First-principles data

MgSe(100) [Fm-3m] deposited on SnO2(100) [P42/mnm] / r2SCAN+rVV10 / work of separation: 0.597 J/m² / shortest distance across: 2.00 Å / interface dipole: -0.874 eV
KCuH2 [I-42d], Zn substituting for Cu, 1 in 8 / MS1 (remark: doubtful) / substitution energy: 1.7 eV
Cu2MnI4 [I-42m, tetragonal] / r2SCAN+U / bulk modulus: 21 GPa
PtP2(110) [Pa-3] deposited on ScVO4(101) [I41/amd] / r2SCAN+rVV10 / work of separation: 0.608 J/m² / shortest distance across: 1.68 Å / interface dipole: 1.06 eV
HfTiMo4 [F-43m, cubic] / r²SCAN / formation energy: -0.1 eV per atom
W7MoSe16 [P-6m2] / r2SCAN+rVV10 / bulk modulus: 52 GPa
hcp Au [P63/mmc], +1% uniaxial strain along [11-20], other dimensions held / EAM (force field) / lowest optical phonon at the zone centre (negative if imaginary): 54.13 cm⁻¹
corundum (Al2O3), vacancy-vacancy pair (V_O–V_O) / PBE0 / transition level above valence band (+4/+2): 3.35 eV / transition level above valence band (+2/+1): 4.13 eV / transition level above valence band (+1/0): 4.69 eV / transition level above valence band (0/-1): 7.49 eV / transition level above valence band (-1/-2): 7.89 eV
F-43m AlP(100) on C2/m PaOBr3(10-1) / r2SCAN+rVV10 / work of separation: 0.526 J/m² / shortest distance across: 2.51 Å / interface dipole: 0.0915 eV
Ba2VO3F [Pmmn, orthorhombic] / r2SCAN+U / nearest neighbours (V–O): 1.88 Å / nearest neighbours (V–F): 2.51 Å / nearest neighbours (Ba–O): 2.64 Å
tetragonal BaMoO4 / r²SCAN / lattice thermal conductivity in its best direction at 300 K by the Boltzmann equation in r2SCAN: 2.75 W/(m K) / rise in the lattice thermal conductivity in r2SCAN at 300 K with one isotope of each element: 0.8 %
Ta2NbAl [P4/mmm, tetragonal] / r²SCAN / states at the Fermi level: 0.48 per eV per atom